DFT results

Within r2SCAN, Hg$_{2}$O$_{7}$Te$_{2}$ (C2/c) is found to have an average QTAIM charge of Hg of 1.16 e, an average QTAIM charge of Te of 2.93 e and an average QTAIM charge of O of -1.17 e. Within r2SCAN+rVV10 and r2SCAN, S$_{3}$Sn$_{2}$Tl$_{2}$ (C2/c) is found to have a conduction-band Fröhlich electron–phonon coupling constant of 1.31, an electron polaron stabilization energy of 25 meV, an electron polaron effective mass of 0.43 m_0, a Fröhlich polaron coupling constant for holes of 2.24, a polaron binding energy E$_{p}$ (holes) of 46 meV and an effective longitudinal optical phonon frequency of 19 meV. Within r2SCAN+rVV10, Br$_{12}$MoTl$_{6}$ (P-1) is found to have a 6s-projected electron count per Tl site in the occupied bands of 1.8, an occupied Tl 6s band center relative to the Fermi level of -4.13 eV, a 6p-projected electron count per Tl site in the occupied bands of 1.0, a 4d-projected electron count per Mo site in the occupied bands of 4.7, an occupied Mo 4d band center relative to the Fermi level of -2.82 eV and a 4p-projected electron count per Br site in the occupied bands of 5.3. Cs$_{2}$S$_{2}$Se (Cmc2$_{1}$) was studied in r2SCAN+rVV10, where its V/N equals 34 Å^3/atom. A15 trivanadium silicide was studied in optB88-vdW, where its net magnetization equals 0.0 μB per atom. Within r2SCAN, CrFeRh (I4mm) is found to have a mean Cr Bader volume of 10.8 Å³, a mean Fe Bader volume of 11.8 Å³ and a mean Rh Bader volume of 17.6 Å³. An Al antisite on the Cu site (Al$_{\mathrm{Cu}}$) in copper(I) tetrachloroaluminate (CuAlCl$_{4}$) (P-42c) was studied in r2SCAN with HSE06 band edges (remark: further charges may be stable), where its ZPL (e⁻ capture at q = +1) equals 2.78 eV, its E$_{rel}$ (e⁻ capture at q = +1) equals 1.51 eV, its average phonon energy for electron capture in charge state +1 equals 29 meV, its lower limit of the Huang-Rhys parameter for electron capture at q = +1 equals 52.0, its classical nonradiative multiphonon (NMP) barrier for electron capture in charge state +1 equals 0.26 eV and its PL peak position for radiative electron capture by the +1 charge state equals 1.26 eV. Au$_{3}$Ca$_{2}$Ga$_{4}$Pd (P-4m2) was studied in r2SCAN, where its hyperbolic window width equals 0.00 eV and its average interband contribution to Im(ε) in the 800–2500 nm range equals 46. Within HSE06+D3, a free-standing 2D crystal of GaIn$_{5}$S$_{3}$Se$_{3}$ (Cm) (2 layers) is found to have a cleavage energy E$_{cl}$ of 0.2 J/m^2. B$_{2}$GeMgO$_{6}$ (R-3) (+3% shear strain between [1-100] and [0001]) was studied in GW (G₀W₀@r2SCAN), where its calculated bandgap energy equals 7.6 eV. AgHfW (P4/nmm) was studied in r2SCAN+SOC, where its ΔE$_{f}$ equals 0.0 eV atom⁻¹. Ga$_{4}$LaRhRu$_{2}$ (R-3m) was studied in r2SCAN, where its imaginary dielectric function ε$_{2}$ (interband only) at 3 eV equals 13 and its imaginary dielectric function ε$_{2}$ (interband only) at 5 eV equals 6.9. Within r2SCAN + SOC, In2HfF6 (P-3m1) is found to have a valence-band spin splitting of 0.00 meV, a VB spin-splitting coefficient α of 0.00 eV Å, a conduction-electron spin splitting of 0.00 meV and a conduction-band spin-splitting coefficient α of 0.00 eV Å. Within r2SCAN, AgMgZn$_{4}$ (F-43m) is found to have an imaginary dielectric function ε$_{2}$ (interband only) at 3 eV of 15 and an imaginary dielectric function ε$_{2}$ (interband only) at 5 eV of 2.6. Within HSE06, the complex formed by Ga-site Li and Ga-site Li (Li$_{\mathrm{Ga}}$–Li$_{\mathrm{Ga}}$) in gallium(III) nitride (GaN) (remark: Li_Ga–Li_Ga(-4) may not be converged) is found to have an E$_{bind}$ for Fermi level at the conduction band minimum (positive if bound) of -1.99 eV. F$_{6}$InLiMg (P4$_{2}$nm) was studied in r2SCAN, where its density of states effective mass for electrons equals 0.63 m_0, its N$_{C}$ (300 K) equals 1.3e+19 per cm³, its CB1–CB2 separation equals 1.13 eV, its effective mass of a hole (m*$_{h}$) equals 4.0 m_0, its density of states effective mass of holes equals 3.6 m_0 and its N$_{V}$ (300 K) equals 1.7e+20 per cm³.